Calculated properties

r²SCAN run on α-NaAlH₄ finished: D_calc = 1.32 g/cm3, energy above the convex hull of competing phases = -14 meV atom⁻¹, energy of cohesion = 2.54 eV per atom; vs measured: density 1.28 g/cm³ (tetragonal)
r2SCAN+D4 run on CuSiO₃ (#51) finished: highest magnetic moment on any atom = 0.71 μ_B, μ0M = 0.00 T, E(lowest non-FM order) − E(FM) = -2.3 meV per magnetic atom